Ga4GeSb2Se (I-42m) / derived from AMSET without the carriers' screening of phonons (r2SCAN's bands fitted to HSE06's, with spin-orbit coupling), and from the phonons' Boltzmann equation (r2SCAN+rVV10) / peak figure of merit with holes at 300 K for the calculated lattice: 0.055